{"compound": "Ba2Ca2PBiS", "space_group": "I4mm, No. 107", "method": "PBEsol", "unit cell volume [Å³]": 455.4, "number of atoms in the cell": 14}
{"compound": "ordered CsSb0.25P0.75", "space_group": "Pmmm, No. 47", "method": "r2SCAN+rVV10", "unit cell volume [Å³]": 689.6, "number of atoms in the cell": 16}
{"compound": "La2MnO4 (lanthanum manganese oxide)", "space_group": "I4/mmm, No. 139", "method": "r2SCAN", "volume of the conventional unit cell [Å³]": 196.7, "number of atoms in the cell": 14}
{"compound": "orthorhombic caesium tin bromide", "space_group": "Pnma, No. 62", "method": "PET-OMat-S (machine-learned potential)", "unit-cell volume (20 atoms) [Å³]": 789.7}
{"compound": "Sc7ZrV7O28(CO4)", "space_group": "Fmm2", "method": "HSE06", "volume of the conventional unit cell (Z = 4) [Å³]": 2185}
{"compound": "V2Mn2FeB2 (vanadium manganese iron boride)", "space_group": "Pmmn, No. 59", "method": "r2SCAN", "unit cell volume (14 atoms) [Å³]": 149.7}
{"compound": "Na2Zn11S12 (sodium zinc sulfide)", "space_group": "P42/nmc, No. 137", "method": "r2SCAN+rVV10", "conventional cell volume [Å³]": 964.0, "number of formula units Z": 2, "volume per atom [Å³]": 19.28}
{"compound": "La3MoAs5 (lanthanum molybdenum arsenide)", "space_group": "P63/m, No. 176", "method": "r2SCAN+rVV10", "unit cell volume [Å³]": 416.9, "number of formula units Z": 2}
{"compound": "TiSmO2N", "space_group": "Pmc21, No. 26", "method": "r2SCANh", "conventional cell volume [Å³]": 468.4, "number of atoms in the cell": 40}
{"compound": "LiAgTiO3 (lithium silver titanium oxide)", "space_group": "C2/m, No. 12", "method": "HSE06", "unit cell volume [Å³]": 795.6, "number of atoms in the cell": 72}
{"compound": "Nb2MoCu intermetallic", "space_group": "P4/mmm, No. 123", "method": "PET-OMat-S (machine-learned potential)", "unit cell volume [Å³]": 64.63, "number of formula units Z": 1}
{"compound": "Si2GeSn", "space_group": "R3m, No. 160", "method": "r2SCAN", "conventional cell volume (hexagonal axes) [Å³]": 289.8, "number of formula units Z": 3}